We ran SOGGA on YSc2InN4 in No. 123 ((001) plane strained biaxially by -1%) (remark: doubtful) and found that its softest optical mode frequency at q = 0 (negative if unstable) is -149.8 cm^-1.
When Cs2ReF7 in No. 15 is calculated with DFT (r2SCAN), the nearest-neighbour Re–F distance is 1.94 Å and the nearest-neighbour Cs–F distance is 2.91 Å.
When a neutral Ga vacancy (site 2 of 2) in InGaSe2 in P3m1 (32-atom cell) is calculated with rev-vdW-DF2, the average outward displacement of the defect's nearest neighbors is -0.542 Å and the maximum host-atom displacement Δr_max is 1.147 Å.
When LaAsO3 in P21/c (at 600 K) is calculated with DFT (r2SCAN), the lattice contribution to the thermal conductivity parallel to a is 1.4 W/(m K), the κ_L along b is 2.1 W/(m K) and the lattice thermal conductivity along the c axis is 2.3 W/(m K).
We ran DFT (r2SCAN) on LuNiP in No. 194 and found that its Lu 5d partial density of states at the Fermi level per eV per Lu atom is 0.51, its Lu 4f partial density of states at the Fermi level per eV per Lu atom is 0.002, its Ni 3d partial density of states at the Fermi level per eV per Ni atom is 0.34 and its P 3p partial density of states at the Fermi level per eV per P atom is 0.16.
We ran r2SCAN+rVV10 on Im-3m Na(110) on P-62m Pd2Ge(10-10) and found that its work of interfacial separation is 1.49 J m⁻², its minimum interfacial distance is 2.86 Å and its work function of Na minus that of Pd2Ge is -1.86 eV.
We ran GLLB-SC on NaNbWO6 in No. 113 and found that its hole eff. mass (directional harmonic avg.) is 3.998 m_e.
When an iron atom occupying a tin lattice site in chalcopyrite MgSnSb2 is calculated with hybrid DFT (HSE06), the (2-/-) thermodynamic transition level above the valence band edge is 0.76 eV and the (2-/-) thermodynamic transition level below the conduction band edge is 0.26 eV.